{"compound": "RhRuLaB2", "space_group": "F222", "method": "DFT (r2SCAN)", "volume-normalized absorption cross section of a small nanosphere in water (400–700 nm) [μm²/μm³]": 11, "volume-normalized absorption cross section of a small nanosphere in water (700–1350 nm) [μm²/μm³]": 5.5}